With DFT (r2SCAN), we obtain for hexagonal Ba2Pd12Ge7 (#174) a cell volume V of 369.4 Å³ and a number of formula units Z of 1.
With r2SCAN+D3(BJ), we obtain for orthorhombic BrF3 (#36) a cell volume V of 247.2 Å³ and a number of formula units Z of 4.
With hybrid DFT (HSE06), we obtain for trigonal PbBiPO6 (#149) a cell volume V (9 atoms) of 122.2 Å³ and a volume per atom of 13.58 Å³.
With DFT (r2SCAN), we obtain for monoclinic ZrTiAu6 (#12) a cell volume V of 283.2 Å³ and a number of formula units Z of 2.
With DFT (r2SCAN), we obtain for hexagonal Ni2Te (#194) a cell volume V (Z = 2) of 93.06 Å³ and a volume per atom of 15.51 Å³.
Calculations on tetragonal BiHgO2Cl (#129) with optB86b-vdW yield a cell volume V of 177.8 Å³ and a number of formula units Z of 2.
With DFT (r2SCAN), we obtain for Ba4TeSe3 (R-3m) a cell volume V (hexagonal axes, 24 atoms) of 922.5 Å³.
Calculations on Ti2Mo (Cmcm) with EAM (force field) (remark: doubtful: it relaxed to a cell whose proportions differ from the given one's by over 8%) yield a cell volume V (12 atoms) of 202.3 Å³ and a volume per atom of 16.86 Å³.